At the PET-OMat-S (machine-learned potential) level, T′-lanthanum copper oxide shows a volume of the unit cell of 203.9 Å³, a number of formula units Z of 2 and a volume per atom of 14.57 Å³.
At the DFT (LDA) level, CaZn2Al2 (P4/nmm) shows a volume of the unit cell of 181.8 Å³ and a number of formula units Z of 2.
At the DFT-PBE level, In3Ga3B2N8 (Cm) shows a volume of the unit cell of 388.7 Å³, a number of atoms in the cell of 32 and a volume per atom of 12.15 Å³.
At the PET-OMat-S (machine-learned potential) level, IrLiPbZr (F-43m, #216) shows a volume of the unit cell of 284.9 Å³ and a number of atoms in the cell of 16.
According to DFT-PBEsol, ClF2Na3 (P-3m1, #164) has a volume of the unit cell of 92.04 Å³ and a number of formula units Z of 1.
At the PET-OMat-S (machine-learned potential) level, CaP2Pt2 (I4/mmm, #139) shows a volume of the unit cell (Z = 2) of 173.4 Å³.
According to SevenNet-l3i5 (machine-learned potential), thallium cadmium trifluoride fluoroperovskite (Pm-3m, #221) has a volume of the unit cell of 90.95 Å³, a number of formula units Z of 1 and a volume per atom of 18.19 Å³.
At the r2SCAN+U level, KLaFe4O8 (P-31m) shows a volume of the unit cell (14 atoms) of 204.8 Å³.
At the rigid-ion Morse (force field) level, spinel CoFe2O4 (Fd-3m) shows a volume of the unit cell (56 atoms) of 577.2 Å³ and a volume per atom of 10.31 Å³.
According to DFT-PBEsol, InSbSe2 (R-3m, #166) has a volume of the unit cell (hexagonal axes) of 313.5 Å³ and a number of atoms in the cell of 12.
At the DFT-r2SCAN level, Br2CaCl4Gd2NaO5Y3 (Cm, #8) shows a volume of the unit cell (Z = 2) of 859.7 Å³ and a volume per atom of 23.88 Å³.
At the BEEF-vdW level, Pd2PtSe6 (R-3, #148) shows a volume of the unit cell (hexagonal axes) of 583.8 Å³ and a number of formula units Z of 3.
At the DFT-r2SCAN level, BiF8La (Cccm, #66) shows a volume of the unit cell (Z = 4) of 739.2 Å³.
At the PET-OMat-S (machine-learned potential) level, Al3Ga5P4As4 (P-1) shows a volume of the unit cell (16 atoms) of 292.6 Å³.
According to DFT-r2SCAN, AlIn5P5Sb (Pmm2, #25) has a volume of the unit cell of 313.4 Å³ and a number of formula units Z of 1.
According to HSE06+D3, FeOCl (Pmmn) has a volume of the unit cell (Z = 2) of 97.86 Å³.